Calculated properties

We ran DFT (LDA) on CuAlSSe (R3m) and found that its volume of the conventional unit cell (hexagonal axes) is 230.6 Å³ and its number of formula units Z is 3.

We ran MACE-MPA-0 (machine-learned potential) on BaPbNb2O6 (P4/mmm) and found that its unit cell volume is 141.6 Å³ and its number of formula units Z is 1.

When SnSi₄ (Imm2) is calculated with PET-OMat-S (machine-learned potential), the unit cell volume is 460.3 Å³ and the number of atoms in the cell is 20.

When Y₂Sc₂InN₅ (C2/m) is calculated with PET-OMAD-S (machine-learned potential), the cell volume (20 atoms) is 254.1 Å³ and the volume per atom is 12.70 Å³.

When GaB5N5P (P3m1) is calculated with PBE+D3(BJ), the cell volume V (12 atoms) is 119.9 Å³ and the volume per atom is 9.994 Å³.

We ran DFT-r2SCAN on CsOH (Cmc21) and found that its unit-cell volume is 222.5 Å³ and its number of atoms in the cell is 12.

We ran DFT-r2SCAN on TlCeNbO₅ (C2/c) and found that its unit cell volume (32 atoms) is 585.0 Å³.

We ran optPBE-vdW on Cd₂SSe (R3m) and found that its unit cell volume (hexagonal axes) is 276.0 Å³ and its number of atoms in the cell is 12.

When α′-CoFe is calculated with DFT (LDA), the conventional cell volume is 21.42 Å³, the number of formula units Z is 1 and the volume per atom is 10.71 Å³.

We ran DFT-r2SCAN on Zr₇B₈N₃ (R3̄m) and found that its conventional cell volume (hexagonal axes) is 1176 Å³, its number of formula units Z is 6 and its volume per atom is 10.89 Å³.

When ZnBeTe₂ (P4̄m2) is calculated with r2SCAN+rVV10, the unit cell volume is 100.7 Å³ and the number of formula units Z is 1.

We ran PET-OMat-S (machine-learned potential) on LuSc2N3 (P-3m1) and found that its volume of the conventional unit cell (6 atoms) is 73.00 Å³.

We ran optPBE-vdW on Ta₃VCo₂ (Fmm2) and found that its unit cell volume is 359.3 Å³ and its number of formula units Z is 4.

When Ag₂ZnSiS₄ (Pmn2₁) is calculated with DFT-r2SCAN, the unit cell volume (16 atoms) is 332.3 Å³.

We ran DFT-PBEsol on MoPt₂Al₄ (R3̄m) and found that its volume of the unit cell (hexagonal axes) is 325.0 Å³, its number of formula units Z is 3 and its volume per atom is 15.47 Å³.

When Cu₂ZrP₂ (P3̄m1) is calculated with DFT-r2SCAN, the volume of the conventional unit cell is 77.02 Å³, the number of formula units Z is 1 and the volume per atom is 15.40 Å³.